{"compound": "Ti8CO4", "space_group": "P-4m2, no. 115", "method": "DFT-r2SCAN", "ρλ figure of merit along the worst transport axis [×10⁻¹⁶ Ω m²]": 19.5}
{"compound": "SrIr3Ga4", "space_group": "P4/mmm, no. 123", "method": "DFT-r2SCAN", "ρλ figure of merit along the worst transport axis [×10⁻¹⁶ Ω m²]": 17.0}
{"compound": "Ba3Pd2As4", "space_group": "C2/m, no. 12", "method": "r²SCAN+rVV10", "ρλ figure of merit along the worst transport axis [×10⁻¹⁶ Ω m²]": 104}
{"compound": "Zr4Co2Ga5", "space_group": "P2/m, no. 10", "method": "DFT-r2SCAN", "ρλ figure of merit along the worst transport axis [×10⁻¹⁶ Ω m²]": 46.1}